DFT results

crystal, space group, method, result
LiScTe2, #58, HSE, unit-cell volume (8 atoms) 202.9 Å³; volume per atom 25.36 Å³
MgHgSe2, #160, PET-OMat-S (machine-learned potential), unit-cell volume (hexagonal axes) 345.7 Å³; number of atoms in the cell 12; volume per atom 28.81 Å³
hcp Re, P63/mmc, EAM (force field), unit-cell volume (2 atoms) 29.42 Å³
AlAs (aluminum arsenide), -, MACE-MPA-0 (machine-learned potential), unit-cell volume (Z = 4) 187.0 Å³; volume per atom 23.37 Å³
PbSnCSe, #160, rev-vdW-DF2, "unit-cell volume (hexagonal axes, Z = 3) 310.6 Å³"
La2Ni8AlGa, #187, r²SCAN, unit-cell volume 176.7 Å³; number of formula units Z 1
Cr2O3 (chromia), #12, r2SCAN+U, unit-cell volume 205.8 Å³; number of atoms in the cell 20
SnSi3, #156, GFN1-xTB (tight binding), unit-cell volume 96.48 Å³; number of formula units Z 1
Mg3In2O6, #160, BEEF-vdW, unit-cell volume (hexagonal axes) 439.3 Å³; number of atoms in the cell 33
VAlC2, #156, PET-OMat-S (machine-learned potential), unit-cell volume (Z = 1) 43.90 Å³
SrPd2In, #59, PET-OMat-S (machine-learned potential), unit-cell volume 196.7 Å³; number of atoms in the cell 8; volume per atom 24.59 Å³
AgMg6ScS8, #225, r²SCAN, unit-cell volume 1160 Å³; number of atoms in the cell 64; volume per atom 18.13 Å³
SiO2 (silica), #20, GGA-PBEsol, unit-cell volume 369.0 Å³; number of formula units Z 8
zinc-blende cadmium selenide, -, bond-order (force field), unit-cell volume 220.9 Å³; number of formula units Z 4
CsInSnTe4, #82, r2SCAN+rVV10, unit-cell volume 573.7 Å³; number of atoms in the cell 14
Ag3Au, #194, HSE, unit-cell volume (8 atoms) 141.6 Å³